With r2SCAN, we obtain for rhombohedral Mg4RhNiAuAg in R3m (1/1 SL) a ρ_calc of 7.378 g cm⁻³, a mean nearest-neighbour (NN) spacing of 2.669 angstrom, a lattice constant a of 4.463 angstrom, a unit-cell edge length c of 22.07 angstrom, an average distance between Au and its 14 nearest neighbours of 2.950 angstrom and an average distance between Ni and its 14 nearest neighbours of 2.898 angstrom. With r2SCAN+rVV10, we obtain for glassy HfSiTaOx (Hf:Si:Ta = 51:28:21) (remark: a learned potential made the glass) a volumetric mass density of 6.814 g cm⁻³, a Young's modulus E of 98.9 GPa, an average coordination number of the cations of 5.37, an average distance between bonded atoms of 1.964 angstrom and a formation energy per atom (E_form) of -3.31 eV atom⁻¹. With r2SCAN+rVV10, we obtain for glassy SiYLaOx (Si:Y:La = 50:29:21) (remark: a learned potential made the glass) a density d of 4.25 g cm⁻³. Calculations on monoclinic YCu3O6 in C2/c with r2SCAN yield a ρ_calc of 5.52 g cm⁻³, an energy relative to competing phases of 66 meV atom⁻¹ and a cohesive energy of 4.71 eV atom⁻¹. With r2SCAN, we obtain for triclinic gadolinium pyrogermanate in P1 a ρ_calc of 6.63 g cm⁻³, an energy relative to competing phases of 8 meV atom⁻¹ and a cohesive energy of 6.02 eV atom⁻¹. In experiments on Gd2Ge2O7 (phase not stated), the density is 6.7 g/cm³. Calculations on CuAu-type NbIr with PBEsol yield a ρ_calc of 15.22 g cm⁻³, an energy relative to competing phases of -2 meV atom⁻¹ and a N(EF) of 0.79 per eV per atom. Experiment gives it a density of 15.2 g/cm³ (L1_0). Calculations on glassy Si-Al-O-N (cation ratio Si:Al = 80:20, N/(N+O) = 0.71) with r2SCAN+rVV10 (remark: a learned potential made the glass) yield a volumetric mass density of 3.009 g cm⁻³, a Young's modulus E of 220.898 GPa, an average coordination number of the cations of 4.055, an average distance between bonded atoms of 1.751 angstrom and a formation energy per atom (E_form) of -1.606 eV atom⁻¹. With r2SCAN, we obtain for cubic SrMo2O6 in Fm-3m a ρ_calc of 5.36 g cm⁻³, an energy relative to competing phases of 74 meV atom⁻¹, a cohesive energy of 5.82 eV atom⁻¹ and a N(EF) of 0.23 per eV per atom. Calculations on monoclinic MnZnSb in P21/m with r2SCAN+rVV10 yield a ρ_calc of 7.24 g cm⁻³, a cohesive energy of 2.78 eV atom⁻¹ and a N(EF) of 0.39 per eV per atom. Experimentally, MnZnSb (ZrSiSe type, P4/nmm) has a density of 7.11 g/cm³ (refined occupancies Mn 0.889, Zn 0.942, X-ray diffraction). With r2SCAN, we obtain for melt-quenched amorphous Co–Ta (83 at.% Co and 17 at.% Ta) (remark: a learned potential made the glass) a volumetric mass density of 11.013 g cm⁻³, a mean coordination number of 12.53, an average distance between bonded atoms of 2.573 angstrom and a formation energy per atom (E_form) of 0.064 eV atom⁻¹. With r2SCAN+U, we obtain for orthorhombic nickel(III) oxide in Fddd a ρ_calc of 5.68 g cm⁻³ and an energy relative to competing phases of 139 meV atom⁻¹. When Ni2O3 (phase not stated) is measured, the density is 4.83 g/cm³. With r2SCAN, we obtain for tetragonal NbPt2Al3 in P4/mmm a ρ_calc of 10.30 g cm⁻³, a mean nearest-neighbour (NN) spacing of 2.693 angstrom, a lattice constant a of 2.897 angstrom, a unit-cell edge length c of 10.83 angstrom and a ⟨dNN⟩ (Pt site, 8-fold coordination) of 2.660 angstrom. With r2SCAN, we obtain for trigonal BaCaZn2Ge2 in P-3m1 a ρ_calc of 5.150 g cm⁻³, a mean nearest-neighbour (NN) spacing of 2.786 angstrom, a lattice constant a of 4.349 angstrom, a unit-cell edge length c of 8.925 angstrom and a ⟨dNN⟩ (Ge site, 3-fold coordination) of 2.513 angstrom. Calculations on Au4MoO4 in P-42m with r2SCAN yield a ρ_calc of 11.00 g cm⁻³, an energy relative to competing phases of 192 meV atom⁻¹, a cohesive energy of 4.16 eV atom⁻¹ and a N(EF) of 0.21 per eV per atom. With r2SCAN, we obtain for Cu4Al3Te7 in C2 a ρ_calc of 5.38 g cm⁻³, an energy relative to competing phases of 7 meV atom⁻¹, a cohesive energy of 3.39 eV atom⁻¹ and a N(EF) of 0.37 per eV per atom. Calculations on rhombohedral TaNb4C5 in R-3m with r2SCAN yield a ρ_calc of 9.08 g cm⁻³, an energy relative to competing phases of 14 meV atom⁻¹, a cohesive energy of 7.82 eV atom⁻¹ and a N(EF) of 0.34 per eV per atom. With r2SCAN, we obtain for CdPb5S2Se4 in P1 a ρ_calc of 7.609 g cm⁻³, a mean nearest-neighbour (NN) spacing of 2.859 angstrom, a lattice constant a of 6.167 angstrom, a length of lattice vector b of 7.367 angstrom, a unit-cell edge length c of 8.515 angstrom and a ⟨dNN⟩ (Pb site, 4-fold coordination) of 3.002 angstrom. With a learned potential, we obtain for glassy Si-Al-Y-O-N (cation ratio Si:Al:Y = 49:33:18, N/(N+O) = 0.08) a volumetric mass density of 3.080 g cm⁻³, an atomic number density ρ0 of 76.101 atoms/nm³ and an average coordination number of the cations of 4.547. With r2SCAN, we obtain for orthorhombic FePtSi2 in Pmc21 a ρ_calc of 9.57 g cm⁻³, a cohesive energy of 5.37 eV atom⁻¹ and a N(EF) of 0.445 per eV per atom. With r2SCAN, we obtain for monoclinic YCo3O6 in C2/m a ρ_calc of 5.60 g cm⁻³, an energy relative to competing phases of 5 meV atom⁻¹ and a cohesive energy of 5.50 eV atom⁻¹. With r2SCAN, we obtain for triclinic CrAuAl2 in P-1 a ρ_calc of 7.89 g cm⁻³, an energy relative to competing phases of 154 meV atom⁻¹, a cohesive energy of 3.73 eV atom⁻¹ and a N(EF) of 0.31 per eV per atom. With r2SCAN, we obtain for trigonal SnSiTe3 in P-31m a ρ_calc of 5.32 g cm⁻³, an energy relative to competing phases of -19 meV atom⁻¹, a cohesive energy of 3.13 eV atom⁻¹ and a N(EF) of 0.41 per eV per atom. With r2SCAN, we obtain for Be4WN4 in P3m1 a ρ_calc of 6.60 g cm⁻³, an energy relative to competing phases of 22 meV atom⁻¹ and a cohesive energy of 5.75 eV atom⁻¹. Calculations on triclinic Sn3Se7 in P1 with r2SCAN+rVV10 yield a ρ_calc of 5.69 g cm⁻³, an energy relative to competing phases of 10 meV atom⁻¹ and a cohesive energy of 3.32 eV atom⁻¹.